Calculated properties

NbWAlC (space group P63mc)
functional: DFT-PBEsol
volume of the conventional unit cell: 109.3 Å³
number of atoms in the cell: 8

Ag4Li2Te3 (space group P-3m1, No. 164)
functional: r2SCAN+D4
volume of the conventional unit cell (9 atoms): 215.8 Å³